Simulation summary

crystal; symmetry; case; measured; functional; remark; result
RuB2; Pmmn; -; -; r2SCAN + SOC; The undoped crystal's own electrons and holes change the coefficient by 10 μV/K or more up to 10²¹ per cm³ at 300 K, up to 10²¹ at 600 K and up to 10²¹ at 900 K, and the second set's often at heavier doping and lower temperature too. Those values, of which some even have their sign reversed, hang on the overlap, and on giving electrons and holes the same relaxation time. r2SCAN can close a real gap. HSE06 gives these bands no gap; "undoped conductivity over relaxation time (300 K) 270 ×10¹⁸ per Ω m s; undoped conductivity over relaxation time (600 K) 270 ×10¹⁸ per Ω m s; undoped conductivity over relaxation time (900 K) 270 ×10¹⁸ per Ω m s"
monoclinic C11H13ClN2O2; P21; small hole polaron; -; r2SCAN+rVV10; -; "trapping energy 0.27 eV; level above valence band 0.59 eV; distortion energy 0.32 eV"
triclinic Sr3MnN4; P1; -; -; hybrid DFT (HSE06); -; calculated band gap 0.85 eV
monoclinic iron(II) pyrophosphate (Fe2P2O7); C2/m; -; -; DFT-LDA; -; largest spin moment on one atom 3.727 μB
a-Hf0.58Sr0.42OxNy (N/(N+O) = 0.35); -; -; -; r2SCAN+rVV10; a learned potential made the glass; "Cahill-Pohl minimum thermal conductivity at 300 K 0.73 W/(m K); Cahill-Pohl minimum thermal conductivity at high temperature 0.79 W/(m K); longitudinal speed of sound 4.36 km/s; transverse speed of sound 2.27 km/s"
KVO3; Pbcm; -; refractive index = 1.901 (at 589 nm, greatest principal value), size of the birefringence = 0.142; r2SCAN shifted to the HSE06 gap; -; "refractive index at long wavelengths 1.87; electronic permittivity 3.48; refractive index at 589 nm 1.91; birefringence at long wavelengths 0.158; birefringence at 589 nm 0.167; Abbe number 25"
triclinic C5H16N2O11S2U; P-1; -; -; hybrid DFT (HSE06); -; calculated band gap 4.14 eV
tetragonal Ba2Lu2O5; P4/mmm; +1.5% equibiaxial strain in (001); -; hybrid DFT (HSE06); -; calculated smallest direct gap 3.433 eV
Eu2GeB2O8; Pbcn; -; -; DFT (r2SCAN); -; "bulk over shear modulus 1.84; longitudinal sound speed 6.11 km/s; transverse sound speed 3.43 km/s; mean sound speed 3.81 km/s; Debye temperature 512 K; minimum lattice thermal conductivity 1.5 W/(m K)"
monolayer GeS on Ta(111); -; -; -; r2SCAN+rVV10; the sheet didn't stay whole; "unrelaxed work of separation 5.938 J/m²; spacing 0.782 Å; work function of the contact 3.917 eV; change of vacuum level on adding the sheet 0.776 eV"
monoclinic Ag2Sn3I8; C2/m; -; -; r2SCAN+rVV10; -; calculated least direct gap with spin-orbit coupling 1.96 eV
D022 titanium trialuminide; -; 300 K; -; DFT (r2SCAN); -; "frequency below which heat is carried (50%) 210 cm-1; frequency below which heat is carried (90%) 291 cm-1"
tetragonal Ir2FeGa; P4/mmm; -; -; DFT (r2SCAN); -; states at the Fermi level 0.27 per eV per atom
monoclinic Cs2Ho2PaS6; C2/m; -; -; r2SCAN+rVV10; -; "sizes of spin moments without 4f moments (with spin-orbit coupling, Pa) 0.88 μB; net spin moment without 4f moments (with spin-orbit coupling) 0.95 μB per formula unit"
monoclinic ScSnO2; C2/m; -; -; DFT (r2SCAN); -; volume 14.9 Å³ per atom
orthorhombic BaPt2In5; Immm; -; -; DFT (r2SCAN); -; "states at the Fermi level per eV per atom of its element (Ba 5d) 0.25; states at the Fermi level per eV per atom of its element (Pt 5d) 0.17; states at the Fermi level per eV per atom of its element (In 5s) 0.042; states at the Fermi level per eV per atom of its element (In 5p) 0.24"
tetragonal ordered Sn0.5Ge0.25Si0.25(110) surface; I-42d; H-terminated 4.3 Å slab; -; hybrid DFT (HSE06); -; "distance between the film's outermost nuclei other than H 2.146 Å; shortest distance between two atoms other than H 2.578 Å"
monoclinic Sc4W2Sn3C3; C2/c; -; -; DFT (r2SCAN); -; "electrons per atom (filled shells, Sn 5p) 2.8; band centre from the Fermi level (filled shells, Sn 5p) -3.37 eV; electrons per atom (filled shells, C 2p) 3.3; band centre from the Fermi level (filled shells, C 2p) -3.89 eV"
tetragonal Fe6CoSi; P4/mmm; -; -; DFT (r2SCAN); -; net magnetic moment 2.12 μB per atom
D022 niobium trialuminide; I4/mmm; -; -; PET-OMat-S (machine-learned potential); -; formation energy -0.42 eV per atom
tetragonal BaAgTe2Se4; I-42m; -; -; r2SCAN+rVV10; -; "nearest neighbours (Ag–Se) 2.64 Å; nearest neighbours (Te–Se) 2.76 Å; nearest neighbours (Ba–Se) 3.36 Å"
monoclinic Ca4IrAg; C2/c; -; -; DFT (r2SCAN); -; "unscreened plasma energy of free electrons 2.89 eV; least unscreened plasma energy over polarisations 2.59 eV; lowest plasmon 8.96 eV; plasmonic quality −ε1/ε2 at 633 nm 0.62; sunlight absorbed by an opaque piece 39 %; daylight through a 10 nm film 44 %"
FeSi; Pm-3m; +2% biaxial strain in the (111) plane, other dimensions held; -; LAK; -; "density of states within about 0.2 eV of the Fermi level 0.147 states/eV per atom; energy relative to the unstrained cell 14.23 meV/atom; mean in-plane stress, positive in tension 10.57 GPa"
MoNi2Au; P4/mmm; -; -; DFT (r2SCAN); -; "colour CIELAB (L*) 83; colour CIELAB (a*) -1; colour CIELAB (b*) 1; colour CIELAB (C*) 1"
monoclinic Li4Si2H; C2/m; -; -; DFT (r2SCAN); -; resistivity at 300 K 17.9 μΩ cm
tetragonal Hf6PdCu; I4/mmm; -; -; DFT (r2SCAN); -; "colour CIELAB (L*) 83; colour CIELAB (a*) -2; colour CIELAB (b*) 8; colour CIELAB (C*) 8"
triclinic C6H6N4O2; P-1; -; -; r2SCAN+rVV10; -; "elastic constant (C11) 46.9 GPa; elastic constant (C12) 5.0 GPa; elastic constant (C13) 23.9 GPa; elastic constant (C22) 54.8 GPa; elastic constant (C23) 12.6 GPa; elastic constant (C33) 29.8 GPa"
rhombohedral Mn2Ga3CrO8; R-3m; -; -; r2SCAN+U; -; formation energy -2.21 eV per atom
monoclinic YAgTeS; P21; -; -; r2SCAN+rVV10; -; "bulk over shear modulus 2.20; longitudinal sound speed 4.06 km/s; transverse sound speed 2.16 km/s; mean sound speed 2.41 km/s; Debye temperature 245 K; minimum lattice thermal conductivity 0.54 W/(m K)"
orthorhombic Sc6Ir2In; Immm; -; -; DFT (r2SCAN); -; resistivity times mean free path along worst axis 52.4 ×10⁻¹⁶ Ω m²
trigonal CsRbMgFeH6; P3m1; -; -; DFT (r2SCAN); doubtful; mean electron effective mass 1.08 electron masses
Mg2FePt9; P4/mmm; -; -; DFT (r2SCAN); -; sizes of spin moments (with spin-orbit coupling, Fe) 3.53 μB